DFT results

ZnMg$_{3}$Te$_{4}$ in P$\bar{4}$3m by r2SCANh => conventional cell volume 258.3 Å³, number of formula units Z 1
Ni$_{2}$Fe$_{2}$S in I4/m by DFT (r2SCAN) => unit cell volume 559.2 Å³, number of formula units Z 8
B3 silver monobromide by RPBE+D3 => unit cell volume 254.8 Å³, number of atoms in the cell 8
HgCdS$_{2}$ in I$\bar{4}$2d by DFT (r2SCAN) => volume of the unit cell (16 atoms) 411.3 Å³
Al$_{2}$WAs$_{4}$ in P1 by r2SCAN+rVV10 => conventional cell volume 1164 Å³, number of formula units Z 8
Sn2SiGe3 in P3m1 by DFT (r2SCAN) => unit cell volume 157.5 Å³, number of atoms in the cell 6, volume per atom 26.26 Å³
InScSi$_{2}$O$_{7}$ in Imma by DFT (r2SCAN) => cell volume 412.2 Å³, number of formula units Z 4
Mg$_{5}$SrP$_{4}$ in P$\bar{3}$m1 by r2SCAN+SOC => unit-cell volume 212.9 Å³, number of formula units Z 1
CaY2S3 in I4/mmm by DFT (r2SCAN) => cell volume (12 atoms) 258.5 Å³
Ca2Zr2N3 in R-3m by optB86b-vdW => unit-cell volume (hexagonal axes, Z = 3) 325.3 Å³, volume per atom 15.49 Å³
NpAc$_{2}$K$_{3}$Te$_{6}$ in C2/m by r2SCAN+rVV10 => cell volume 947.8 Å³, number of atoms in the cell 24, volume per atom 39.49 Å³
TmPm$_{2}$Tl$_{3}$Se$_{6}$ in C2/m by r2SCAN+rVV10 => unit cell volume (Z = 2) 700.6 Å³, volume per atom 29.19 Å³
CaSc8In22TcS48 in R3 by DFT (r2SCAN) => volume of the unit cell (hexagonal axes, 240 atoms) 5278 Å³
NiLuLiSi in F$\bar{4}$3m by PET-OMat-S (machine-learned potential) => cell volume 229.0 Å³, number of atoms in the cell 16, volume per atom 14.31 Å³
SnAu$_{2}$SSe$_{2}$ in Cmc2$_{1}$ by DFT (PBEsol) => cell volume 691.1 Å³, number of atoms in the cell 24
ZrSnS4 in I-4 by DFT (PBEsol) => unit cell volume 331.1 Å³, number of formula units Z 2, volume per atom 27.59 Å³
SnInPd in F$\bar{4}$3m by DFT (PBEsol) => unit cell volume 261.3 Å³, number of formula units Z 4
SrCaO$_{4}$ in I$\bar{4}$2d by hybrid DFT (HSE06) => volume of the unit cell 332.2 Å³, number of formula units Z 4
RuB in P-6m2 by PET-OMAD-S (machine-learned potential) => cell volume 19.80 Å³, number of atoms in the cell 2
NH$_{4}$C$_{2}$HO$_{4}$ in P2$_{1}$/c by r2SCAN+rVV10 => volume of the conventional unit cell (Z = 4) 415.2 Å³, volume per atom 8.650 Å³
Hf$_{2}$Te$_{3}$ in P2$_{1}$/m by PET-OMAD-S (machine-learned potential) => unit cell volume 265.4 Å³, number of atoms in the cell 10
Bi$_{4}$Ni$_{3}$Th$_{3}$ in R3m by DFT (r2SCAN) => unit-cell volume (hexagonal axes) 843.3 Å³, number of atoms in the cell 30
face-centered cubic aluminium by PBEsol+D3 => conventional cell volume (4 atoms) 63.69 Å³
CrReS6 in P4/m by MACE-MPA-0 (machine-learned potential) => unit cell volume (Z = 1) 162.0 Å³, volume per atom 20.25 Å³